Calculated properties

compound	space group	method	remark	result
14H-SiC	P3m1	DFT-r2SCAN	signs depend on the cell's orientation	piezoelectric constant e15 0.03 C/m2; piezoelectric constant e22 0.00 C/m2; piezoelectric constant e31 0.00 C/m2; piezoelectric constant e33 0.02 C/m2
AlBi2FeO6	R3, no. 146	r2SCAN+U and HSE06	signs depend on the cell's orientation	piezoelectric constant e11 0.65 C/m2; piezoelectric constant e14 0.18 C/m2; piezoelectric constant e15 3.89 C/m2; piezoelectric constant e22 1.30 C/m2; piezoelectric constant e31 2.74 C/m2; piezoelectric constant e33 3.87 C/m2